Task: estimate the r²SCAN with HSE06 band edges result for Al on Si's site in chalcopyrite BeSiN2 (I-42d) (remark: further charges may be stable).
Answer: transition level above valence band (0/-1) 0.95 eV and transition level below conduction band (0/-1) 3.92 eV